crystal & symmetry & theory & result \\
\hline
Pd$_7$InSb$_2$ (palladium indium antimonide) & I4/mmm & DFT-r2SCAN & volume of the conventional unit cell (20 atoms) 358.3 Å³ \\
CuBe30BSe32 & P-42m & DFT-HSE06 & volume of the conventional unit cell (Z = 1) 1092 Å³ \\
CdP$_4$ (cadmium phosphide) & P2$_1$/c & vdW-DF-cx & volume of the conventional unit cell (Z = 2) 202.4 Å³ \\
KNa$_2$BN$_2$ & I4/mmm & r2SCAN+rVV10 & volume of the conventional unit cell (Z = 2) 179.3 Å³ \\